## HfZrSnS3Se3 (space group Cm)
r²SCAN+D3(BJ) results
cell volume (18 atoms): 437.9 Å³

## Cu2ZnGeTe2Se2 (space group P1, No. 1)
TPSSh results
volume of the unit cell: 195.3 Å³
number of formula units Z: 1
volume per atom: 24.42 Å³

## LiNbN2 (space group R-3m, No. 166)
r²SCAN+rVV10 results
unit cell volume (hexagonal axes, Z = 3): 123.7 Å³

## YNbO4 (space group P21, No. 4)
DFT-PBEsol results
unit cell volume (Z = 2): 141.3 Å³